First-principles data

* Mg2CuZnS4 (P4mm): PET-OMAD-S (machine-learned potential) volume of the conventional unit cell 129.1 Å³, number of formula units Z 1
* In4AsP3 (P-43m): DFT (PBE) volume of the conventional unit cell 217.5 Å³, number of atoms in the cell 8
* trigonal LiSr6Ca4Cr6O26 (P-3): DFT (r2SCAN) volume of the conventional unit cell 614.9 Å³, number of atoms in the cell 43
* tetragonal ZrTi2N2O (I4mm): DFT (PBEsol) volume of the conventional unit cell 123.8 Å³, number of formula units Z 2
* rhombohedral Sc6NpO12 (R-3): r2SCAN+U volume of the conventional unit cell (hexagonal axes, Z = 3) 674.3 Å³
* B2SO6 (I-42m): r2SCAN+rVV10 volume of the conventional unit cell 431.6 Å³, number of formula units Z 4
* cubic VCu3 (Fm-3m): BLYP volume of the conventional unit cell (16 atoms) 208.5 Å³
* Pb2Ge (Fm-3m): DFT-LDA volume of the conventional unit cell (Z = 4) 340.0 Å³
* hexagonal Ta2Mn3Si (P63/mmc): DFT (r2SCAN) volume of the conventional unit cell (12 atoms) 161.8 Å³
* rhombohedral Sn2ZrHfO6 (R3m): DFT (PBEsol) volume of the conventional unit cell (hexagonal axes) 430.0 Å³, number of formula units Z 3
* rhombohedral ordered Sc0.5In0.5N (R-3m): MACE-MPA-0 (machine-learned potential) volume of the conventional unit cell (hexagonal axes) 146.1 Å³, number of atoms in the cell 12
* rhombohedral In3Ga4Sb7 (R3m): PET-OMat-S+D3(BJ) (machine-learned potential) volume of the conventional unit cell (hexagonal axes) 1322 Å³, number of formula units Z 3
* orthorhombic GaAlP2 (Pmn21): GFN1-xTB (tight binding) volume of the conventional unit cell 175.4 Å³, number of formula units Z 2
* trigonal NbSi4C3Ge2 (P3m1): GFN1-xTB (tight binding) volume of the conventional unit cell (10 atoms) 145.6 Å³
* trigonal Y6Sc3C2N6 (P-31m): r2SCAN+rVV10 volume of the conventional unit cell 252.1 Å³, number of formula units Z 1
* rhombohedral Fe6Co (R-3m): DFT (r2SCAN) volume of the conventional unit cell (hexagonal axes, Z = 3) 241.5 Å³
* AgSnP2Se6 (C2): optB86b-vdW volume of the conventional unit cell 505.6 Å³, number of formula units Z 2, volume per atom 25.28 Å³
* tetragonal Au5NiSb (P4/mmm): PET-OMat-S (machine-learned potential) volume of the conventional unit cell 134.0 Å³, number of atoms in the cell 7, volume per atom 19.15 Å³
* K2Na2BeP2 (R-3m): DFT (r2SCAN) volume of the conventional unit cell (hexagonal axes) 587.8 Å³, number of atoms in the cell 21
* LiLa2NbO6 (P21/c): hybrid DFT (HSE06) volume of the conventional unit cell (20 atoms) 257.1 Å³
* triclinic Li2H6SeSO10 (P1): r2SCAN+D3(BJ)-ATM (remark: doubtful: this method may have relaxed the cell to another structure than the given one) volume of the conventional unit cell 187.8 Å³, number of atoms in the cell 20
* hexagonal diamond elemental silicon: DFT (PBEsol) volume of the conventional unit cell (4 atoms) 80.20 Å³
* rhombohedral TiNbCN (R3m): PET-OMat-S (machine-learned potential) volume of the conventional unit cell (hexagonal axes, Z = 3) 127.3 Å³
* KHg2 (Imma): DFT (r2SCAN) volume of the conventional unit cell (12 atoms) 380.8 Å³, volume per atom 31.73 Å³
* AgAuTe4 (P2/c): DFT (r2SCAN) volume of the conventional unit cell (Z = 2) 353.5 Å³
* MnNi2 (Cmcm): MACE-MPA-0 (machine-learned potential) (remark: not the ground state) volume of the conventional unit cell 139.5 Å³, number of atoms in the cell 12
* monoclinic SrNiZn (C2/m): DFT (r2SCAN) volume of the conventional unit cell 258.0 Å³, number of atoms in the cell 12
* tetragonal ZrTaRu2 (P4/mmm): DFT (PBEsol) volume of the conventional unit cell (Z = 1) 64.72 Å³
* rhombohedral RbInS2 (R-3m): r2SCANh volume of the conventional unit cell (hexagonal axes, 12 atoms) 302.7 Å³, volume per atom 25.22 Å³
* hexagonal Mn5Si3: B3LYP volume of the conventional unit cell (16 atoms) 217.9 Å³
* MgV5Ru6 (Immm): DFT (r2SCAN) volume of the conventional unit cell 323.5 Å³, number of atoms in the cell 24, volume per atom 13.48 Å³
* cubic TaRe3 (Fm-3m): DFT (r2SCAN) volume of the conventional unit cell (Z = 4) 247.5 Å³